| Crystal | Symmetry | Theory | Remark | Result |
|---|---|---|---|---|
| Zn16Ge15BiSb31Se | P1, No. 1 | HSEsol | - | net magnetic moment 0.00 μB per formula unit |
| Mg2SiS4 | I-4, No. 82 | GGA-PBE | - | net moment per formula unit 0.00 μB |
| Co2TiSi | Fm-3m | r2SCANh | - | net magnetic moment 2.0 μB/formula unit |
| Cs2InAmI6 | Fm-3m, No. 225 | r2SCAN+rVV10 | - | magnetic moment 0.00 μB per formula unit |
| garnet-type Na3Sc2V3O12 | - | r²SCAN | - | total spin moment 0.00 μB per formula unit |
| PdCrO2 | C2/m | SCAN | - | net magnetic moment 0.00 μB per formula unit |
| Tb2O2Te | I4/mmm, No. 139 | PBE0 | other calculations of this phase find no net moment | net moment 12.0 μB/formula unit |
| Mn3Co | P4/mmm, No. 123 | r²SCAN | - | magnetic moment 4.71 μB/formula unit |
| Hf5Mn4Co | P4/mmm | HSE12s | doubtful: it relaxed to a cell whose proportions differ from the given one's by over 8% | magnetic moment per formula unit 9.01 μB |
| MnNiCr2O6 | R3, No. 146 | r²SCAN | - | magnetic moment 11.0 μB/formula unit |
| K2Pb2S3 | P21/m | GGA-PBEsol | - | net magnetisation per formula unit 0.00 μ_B |
| Sr3LaCu4O8 | Pmc21, No. 26 | r²SCAN | - | total spin moment 0.00 μB/formula unit |
| Cs2RbV3F12 | P-1, No. 2 | r2SCAN+U | - | net magnetic moment 6.00 μB per formula unit |
| Cs3Sc7Zr3S15 | Cm, No. 8 | r²SCAN | - | magnetic moment per formula unit 0.00 μB |
| Mo2Co3Si | P63/mmc | r²SCAN | the magnetic order is undecided | total magnetic moment per formula unit 0.68 μB |
| Co5NiAl2 | I4/mmm, No. 139 | HSE | another spin order may be lower | magnetic moment 8.40 μB/formula unit |
| B2 RuAl | Pm-3m, No. 221 | BEEF-vdW | - | total spin moment 0.00 μB per formula unit |
| MgPdO3 | R-3, No. 148 | r²SCAN | - | magnetic moment 0.00 μB/formula unit |
| KCaPt6B2 | P6/mmm, No. 191 | r2SCAN+rVV10 | - | net magnetisation 0.00 μB per formula unit |
| Pt4NiCd | P4/mmm, No. 123 | MS-B86bl | doubtful; another spin order may be lower | net magnetic moment 1.66 μB per formula unit |
| Tl2ReBr6 | I4/m, No. 87 | r2SCAN+rVV10 | - | net magnetic moment 0.00 μB per formula unit |
| L12 MnPt3 | - | GGA-PBE | - | total magnetic moment 4.17 μB per formula unit |
| MgHf2Ni9 | P4/mmm, No. 123 | r²SCAN | - | net magnetic moment 1.26 μB per formula unit |
| spinel MgSc2S4 | - | r²SCAN | - | total magnetic moment 0.00 μB per formula unit |